DFT results

| crystal | space group | method | result |
|---|---|---|---|
| HfTi3N | Pmn21 | r2SCAN meta-GGA | conventional cell volume (10 atoms) 155.4 Å³; volume per atom 15.54 Å³ |
| ordered In₀.₇₅Ga₀.₂₅Se | Pm | PBE+D3(BJ) | conventional cell volume (8 atoms) 223.9 Å³ |
| Fe-Rh-Al compound FeRh₂Al₃ | P4/mmm | r2SCAN meta-GGA | conventional cell volume 75.62 Å³; number of formula units Z 1 |
| Sr₂SeI₂ | P3̄m1 | r2SCAN+rVV10 | conventional cell volume (5 atoms) 193.2 Å³ |